Calculations on rhombohedral SrMg2Pd2Sn2 (R-3m) with r2SCAN yield a resistivity times mean free path along worst axis of 71.6 ×10⁻¹⁶ Ω m². Calculations on a random alloy of Fe0.75Ga1.25O3 (R-3c) with r2SCAN+U yield a mean sizes of spin moments in atomic spheres (Fe) of 3.93 μB and a mean sizes of spin moments in atomic spheres (O) of 0.08 μB. With r2SCAN, we obtain for Ca4CuAu (C2/c) a permittivity at 633 nm (ε1) of -8.9 and a permittivity at 633 nm (ε2) of 8.3. With r2SCAN, we obtain for orthorhombic Nd2EuVSe6 (Pnn2) (remark: 4f moments left out; the magnetic order is undecided) a largest atomic moment of 6.63 μB, a magnetisation of 0.20 T, a size of the spin polarisation at Fermi level of 58 % and a lead of parallel spins over the best other order of 0.0 meV per magnetic atom.